Computed values

According to r2SCAN, ordered Hg0.25Zn0.75Se (Pmn21) has an average total dielectric constant (electronic + ionic) of 11.2, a mean polar optical phonon energy of 23 meV and an average phonon energy of 18 meV.
According to r2SCAN+rVV10, a film of platinum (001) on rutile-structured titanium dioxide (101) (remark: this method failed a lab check: a work of adhesion's change between two substrates) has a separation work of 1.42 J m-2, an effective work of adhesion min(W_sep, 2γ_metal) of 1.42 J m-2 and a wetting angle of 116 degrees.